triclinic Sr3Ge2B6O16 (No. 2) was studied in r2SCAN with HSE06 band edges (remark: only lower bounds), where its EC − EF at the n-type dopability limit equals 2.30 eV.